Computed values

With r²SCAN, we obtain for tetragonal CeRh2P2 in P4/nmm, No. 129 an electrons per atom (filled shells, Ce 5d) of 2.4, a band centre from the Fermi level (filled shells, Ce 5d) of -3.18 eV, an electrons per atom (filled shells, Ce 4f) of 1.1, a band centre from the Fermi level (filled shells, Ce 4f) of -0.64 eV, an electrons per atom (filled shells, Rh 4d) of 8.2 and a band centre from the Fermi level (filled shells, Rh 4d) of -3.49 eV. With perturbation theory (r2SCAN), we obtain for Ba2BiInS5 in Cmc21 an electronic permittivity, as AMSET was given it of 6.2. With r²SCAN, we obtain for TiNbSn in P63/mmc a states at Fermi level with spin-orbit coupling of 0.85 per eV per atom. Calculations on tetragonal LaMnCuSi2 in I-4m2, No. 119 with r²SCAN yield an electrons per atom (filled shells, Cu 3d) of 9.7, a band centre from the Fermi level (filled shells, Cu 3d) of -3.54 eV, an electrons per atom (filled shells, Si 3p) of 3.2 and a band centre from the Fermi level (filled shells, Si 3p) of -3.15 eV. Calculations on monoclinic C4H10CdCl4F6N2 in C2/c, No. 15 with r2SCAN+rVV10 yield a field gradient Vzz (N) of 2.82 ×10²¹ V/m², a field gradient's asymmetry (N) of 0.24, a quadrupole coupling size (N) of 1.39 MHz, a highest NQR line (N) of 1.13 MHz, a field gradient Vzz (Cd) of -5.78 ×10²¹ V/m² and a field gradient's asymmetry (Cd) of 0.06. Calculations on tetragonal LuAgF4 in P4/mmm, No. 123 with PBE0-1/3 yield a calculated band gap of 6.3 eV. With HSE, we obtain for rhombohedral Ba2Pt3RhO12 in R-3m, No. 166 a sizes of the largest moments within atomic spheres (Rh) of 0.84 μB, a sizes of the largest moments within atomic spheres (Pt) of 0.30 μB and a sizes of the largest moments within atomic spheres (O) of 0.22 μB. With r2SCAN with HSE06 band edges, we obtain for interstitial selenium (Se_{i}) in monoclinic ZnBe2Se3 in Cc, No. 9 (remark: further charges may be stable) a unpaired electrons (charge +2) of 0.00, a unpaired electrons (charge +1) of 1, a unpaired electrons (charge 0) of 0.00 and a unpaired electrons (charge -2) of 0.00. With r2SCAN+U, we obtain for rhombohedral Na2TlUCl6 in R3, No. 146 an energy of formation of -2.0 eV per atom. With r²SCAN, we obtain for V2MoSi6 in C222 a shear modulus of 166 GPa, a Young's modulus of 389 GPa, a Poisson ratio of 0.17, a density of 5.28 g/cm³, a hydrostatic bulk modulus of 196 GPa and a universal anisotropy index of 0.03. With r²SCAN, we obtain for Rh2FeGa in Fm-3m an interband ε2 (0.5 eV) of 10, an interband ε2 (0.75 eV) of 14, an interband ε2 (1 eV) of 15, an interband ε2 (1.25 eV) of 15, an interband ε2 (1.5 eV) of 20 and an interband ε2 (2 eV) of 25. Calculations on monoclinic TaO(PO4) in Cc, No. 9 with r²SCAN yield a calculated least direct gap with spin-orbit coupling of 4.15 eV.